Simulation summary

## Ba2YNbO6 (Fm-3m), gap: HSE06, wavelength: 193, period: 100, width: 30, height: 150
Meep, on r2SCAN with the gap of HSE06 results
ER of the wire-grid polarizer (WGP) at 193 nm: 42.3 dB
wire-grid transmission for the passed polarisation at 193 nm: 26 %